{"formula": "CaMgSn2O6", "sg": "R3", "xc": "r2SCAN", "net moment [μB/formula unit]": 0.00}
{"formula": "Ti₄In₂GaC₂ (titanium indium gallium carbide)", "sg": "P6₃/mmc, #194", "xc": "r2SCAN", "net moment [μB/formula unit]": 0.00}
{"formula": "K₂ThTi₂O₇ (potassium thorium titanium oxide)", "sg": "Cmc2₁, #36", "xc": "r2SCAN", "net moment [μB/formula unit]": 0.00}
{"formula": "MgCdP₄ (magnesium cadmium phosphide)", "sg": "Pc, #7", "xc": "r2SCAN", "net moment [μB/formula unit]": 0.00}
{"formula": "V-Cu compound V₅Cu₄", "sg": "I4/mmm, #139", "xc": "r2SCAN", "net moment [μB/formula unit]": 0.00}
{"formula": "SrEuTi2O6", "sg": "I-42m", "xc": "LDA", "remark": "another spin order may be lower", "net moment [μB/formula unit]": 6.79}
{"formula": "W₃Ru₄SnB₂ (tungsten ruthenium tin boride)", "sg": "P4/mbm, #127", "xc": "PBE", "net moment [μB/formula unit]": 0.00}
{"formula": "NaTbSe₂ (sodium terbium selenide)", "sg": "R3̄m, #166", "xc": "HSE06", "remark": "other calculations of this phase find no net moment", "net moment [μB/formula unit]": 6.0}
{"formula": "NiAs-type CrTe", "xc": "LDA (VWN)", "net moment [μB/formula unit]": 3.85}
{"formula": "Sc-Co compound Sc₆Co₅", "sg": "Immm, #71", "xc": "r2SCAN", "net moment [μB/formula unit]": 0.00}
{"formula": "Pb4Bi2O7", "sg": "Fmm2", "xc": "r2SCAN+rVV10", "net moment [μB/formula unit]": 0.00}
{"formula": "Mn-Co-In compound MnCo₂In", "sg": "Fm3̄m, #225", "xc": "HSE06", "remark": "other calculations of this phase find no net moment", "net moment [μB/formula unit]": 7.74}